Calculated properties

orthorhombic ordered Hf0.5Zr1.5N (No. 65), neutral H_{i} center, 24-atom supercell, elemental reference states by r2SCAN+SOC => ΔE_f -0.60 eV
NaBC4N4 (Fd-3m) by hybrid DFT (HSE06) => calculated direct band gap 8.21 eV, calculated band gap including spin-orbit coupling 8.20 eV
tetragonal La2AgGa4Al3 (No. 115) by DFT (r2SCAN) => La-5d N(E_F) per eV per La atom 0.36, La-4f N(E_F) per eV per La atom 0.098, Ag-4d N(E_F) per eV per Ag atom 0.044, Ga-4s N(E_F) per eV per Ga atom 0.040, Ga-4p N(E_F) per eV per Ga atom 0.19, Al-3p N(E_F) per eV per Al atom 0.10
monoclinic HfAu4Zn (No. 12) by DFT (r2SCAN) => N(E_F) with SOC 0.29 per eV per atom
trigonal Y3SI7 (No. 156) by r2SCAN+rVV10 => d_NN(Y–S) 2.64 Å, d_NN(Y–I) 3.03 Å
orthorhombic SrLaGa2 (No. 38) by DFT (r2SCAN) => elastic constant C44 21.0 GPa, elastic constant C55 25.3 GPa, elastic constant C66 41.5 GPa
MnGa2I2Br6 (C2/m) by r2SCAN+U+rVV10 shifted to the HSE06 gap => RI (long-wavelength limit) 1.92, high-frequency dielectric constant 3.70, real refractive index (589 nm) 1.98, birefringence in the long-wavelength limit 0.153, optical anisotropy Δn (589 nm) 0.181, Abbe coefficient 23
cubic Co2MnSn (No. 225) by DFT (r2SCAN) => shear modulus 92.1 GPa, Young's modulus E 235 GPa, Poisson's ratio ν 0.27, crystal density 9.19 g/cm3, bulk modulus (K) 173 GPa, universal anisotropy index (5G_V/G_R + K_V/K_R − 6) 0.70
orthorhombic Dy6Co2Ga (No. 71) by DFT (r2SCAN) => net magnetisation without the 4f contribution 0.00 μB per formula unit
orthorhombic Ni6CuGa5 (No. 65) by DFT (r2SCAN) => interband ε_2 at 3 eV 7.8, interband ε_2 at 5 eV 11
triclinic Tl2SiS3 (No. 2), v_{S} center, 2i site, fractional coordinates 0.13, 0.51, 0.23, growth regime where this defect forms most readily by r2SCAN+rVV10 with HSE06 band edges (remark: further charges may be stable) => midgap formation energy 1.20 eV
tetragonal BaNd2ZnS5 (No. 140) by DFT (r2SCAN) => lattice thermal conductivity along the a axis at 300 K from the Boltzmann transport equation with r2SCAN 1.43 W m-1 K-1, κ_L along b at 300 K (r2SCAN, phonon BTE) 1.43 W m-1 K-1, κ_L,c(300 K) from DFT (r2SCAN) + phonon BTE 1.37 W m-1 K-1, thermal-conductivity-weighted median phonon mean free path at 300 K from r2SCAN BTE calculations 19.0 nm, Tr(κ_L)/3 of the isotopically pure material at 300 K (BTE, r2SCAN functional) 1.42 W m-1 K-1, 4ph scattering rate Γ_4ph normalised by the total rate for heat-carrying modes at 300 K (BTE with r2SCAN force constants) 8.4 %
orthorhombic DyCoC2 (No. 38) by DFT (r2SCAN) => closest C–C contact distance 1.38 Å, d_NN(Co–C) 1.92 Å, d_NN(Dy–C) 2.62 Å
orthorhombic RbCdBr3 (No. 62) by r2SCAN with spin–orbit coupling => spin-orbit-induced spin splitting in the valence band 0.00 meV, coefficient α of the SOC-induced valence-band spin splitting 0.00 eV Å, magnitude of the conduction-band spin splitting 0.00 meV, conduction-band spin-splitting coefficient α 0.00 eV Å
Pd6Al (R-3m) by DFT (r2SCAN) => Pd 4d orbital occupancy per atom 9.3, centroid of the occupied Pd 4d PDOS (E_F = 0) -2.49 eV, Al 3p orbital occupancy per atom 1.9, centroid of the occupied Al 3p PDOS (E_F = 0) -3.72 eV
8H-ZnS (P63mc), interstitial S by r2SCAN with HSE06 band edges (remark: further charges may be stable) => FWHM at 300 K of the luminescence from hole capture by a centre of charge -2 0.54 eV
monoclinic Y2InSbTe6 (No. 8) by r2SCAN+D3(BJ) => V/N 33.9 Å^3/atom
CuAg2In4 (C2/m) by DFT (r2SCAN) => elastic constant C11 85.8 GPa, elastic constant C12 59.1 GPa, elastic constant C13 63.2 GPa, elastic constant C22 88.5 GPa, elastic constant C23 48.6 GPa, elastic constant C33 92.8 GPa
rhombohedral Pb3ZnSTe3 (No. 160) by DFT (r2SCAN) (remark: without LO-TO splitting) => ω_max(Γ) 193 cm^-1
tetragonal Hf4Fe3Ir (No. 123) by DFT (LDA) => magnetocrystalline anisotropy energy density (positive for an easy axis) 0.011 MJ/m³, m_L (most magnetic element) 0.012 Bohr magnetons, Voigt-Reuss-Hill Poisson ratio ν_VRH 0.365, aggregate compressional wave velocity V_P 4.386 km s⁻¹, v_t (polycrystal) 2.020 km s⁻¹, Debye temperature from elastic constants 274.6 K
Bi2Se2S (R-3m) by r2SCAN+rVV10 => specific heat at constant volume at 298 K 0.199 J/(g K)
tetragonal Ba2In3Ga4Sn (No. 115) by DFT (r2SCAN) => intraband plasma frequency 4.89 eV, rms electron group velocity at E_F 9.61 ×10⁵ m/s, figure of merit ρ_0λ 20.9 ×10⁻¹⁶ Ω m², lowest Drude plasma frequency 2.05 eV, largest principal plasma frequency 5.81 eV, figure of merit ρλ along the optimal transport axis 15.2 ×10⁻¹⁶ Ω m²
MnRh3Zn2 (Cmmm) by DFT (r2SCAN) => elastic constant C44 116 GPa, elastic constant C55 117 GPa, elastic constant C66 50.2 GPa
cubic Rb2CrF6 (No. 225) by r2SCAN+U and HSE06 => position of the strongest infrared absorption band 609 cm^-1, infrared intensity I_IR of the strongest IR-active phonon 1500 km/mol, sum of IR intensities 1868 km/mol, maximum polar LO phonon wavenumber 673 cm^-1